{"compound": "monoclinic Ge3Si3N8", "space_group": "Pm, no. 6", "method": "PET-OMat-S (machine-learned potential)", "volume of the conventional unit cell [Å³]": 162.8, "number of formula units Z": 1}
{"compound": "Sn2GeSiO8", "space_group": "Pm", "method": "SevenNet-l3i5 (machine-learned potential)", "volume of the conventional unit cell [Å³]": 127.8, "number of formula units Z": 1}
{"compound": "rhombohedral Ca2PbMoO6", "space_group": "R3, no. 146", "method": "r2SCAN", "volume of the conventional unit cell (hexagonal axes, 30 atoms) [Å³]": 410.1}
{"compound": "tetragonal ordered Sc2Te0.25S0.75", "space_group": "I4mm, no. 107", "method": "r2SCAN", "volume of the conventional unit cell (24 atoms) [Å³]": 524.9}
{"compound": "BaSr3Ag", "space_group": "Cm", "method": "r2SCAN", "volume of the conventional unit cell [Å³]": 961.4, "number of atoms in the cell": 20}
{"compound": "orthorhombic Lu2Ni3ZnSi4", "space_group": "Ibam, no. 72", "method": "PBE", "volume of the conventional unit cell (40 atoms) [Å³]": 599.6}
{"compound": "monoclinic ordered Ca2Zn0.5Cd0.5As2", "space_group": "Cm, no. 8", "method": "LDA", "volume of the conventional unit cell (20 atoms) [Å³]": 458.9}
{"compound": "cubic CaEuFeNbO6", "space_group": "F-43m, no. 216", "method": "r2SCAN+U", "volume of the conventional unit cell [Å³]": 493.6, "number of formula units Z": 4}
{"compound": "rhombohedral ordered MoS1.75Te0.25", "space_group": "R3m, no. 160", "method": "PBEsol", "volume of the conventional unit cell (hexagonal axes, 36 atoms) [Å³]": 665.5, "volume per atom [Å³]": 18.49}
{"compound": "Ca3NCl3", "space_group": "I4132", "method": "r2SCAN", "volume of the conventional unit cell (Z = 8) [Å³]": 1236, "volume per atom [Å³]": 22.08}
{"compound": "monoclinic LiCrVO4", "space_group": "P2/m, no. 10", "method": "r2SCAN+U", "volume of the conventional unit cell [Å³]": 63.00, "number of formula units Z": 1}
{"compound": "Ag3Cd2SbO6", "space_group": "C2/m", "method": "PBEsol", "volume of the conventional unit cell [Å³]": 356.8, "number of formula units Z": 2}
{"compound": "tetragonal YHfSb", "space_group": "I4/mmm, no. 139", "method": "HSE12s", "volume of the conventional unit cell (Z = 4) [Å³]": 300.0}
{"compound": "NaTi2(AsO4)3", "space_group": "R-3c", "method": "r2SCAN", "volume of the conventional unit cell (hexagonal axes) [Å³]": 1516, "number of formula units Z": 6}
{"compound": "Ge3MoTe3O2F16", "space_group": "C2", "method": "r2SCAN+D4", "volume of the conventional unit cell (100 atoms) [Å³]": 1516}
{"compound": "tetragonal ordered Cs0.75Na0.25Au", "space_group": "P4/mmm, no. 123", "method": "r2SCAN", "volume of the conventional unit cell (8 atoms) [Å³]": 273.1}
{"compound": "orthorhombic BP", "space_group": "Fmm2, no. 42", "method": "PBE+D3(BJ)", "volume of the conventional unit cell (8 atoms) [Å³]": 126.8, "volume per atom [Å³]": 15.85}
{"compound": "orthorhombic RbHgSe", "space_group": "Cmcm, no. 63", "method": "MACE-MPA-0 (machine-learned potential)", "volume of the conventional unit cell [Å³]": 444.1, "number of formula units Z": 4}
{"compound": "tetragonal Ba2SrTi3O9", "space_group": "P4/mmm, no. 123", "method": "MACE-MPA-0+D3(BJ) (machine-learned potential)", "volume of the conventional unit cell (Z = 1) [Å³]": 188.7}
{"compound": "monoclinic CaH4O2BrCl", "space_group": "Cm, no. 8", "method": "WC", "volume of the conventional unit cell (18 atoms) [Å³]": 315.6}
{"compound": "tetragonal Mg2AuGaSe4", "space_group": "I-42m, no. 121", "method": "PBEsol+SOC", "volume of the conventional unit cell (Z = 2) [Å³]": 400.0, "volume per atom [Å³]": 25.00}
{"compound": "tetragonal TiGeO4", "space_group": "P-4m2, no. 115", "method": "revPBE", "volume of the conventional unit cell [Å³]": 64.14, "number of formula units Z": 1, "volume per atom [Å³]": 10.69}
{"compound": "tetragonal Sc2FeAl4Sn2", "space_group": "I4/mmm, no. 139", "method": "HSE06", "volume of the conventional unit cell (Z = 2) [Å³]": 337.1}
{"compound": "GaZr3N5", "space_group": "Cmcm", "method": "r2SCAN", "volume of the conventional unit cell [Å³]": 419.0, "number of formula units Z": 4}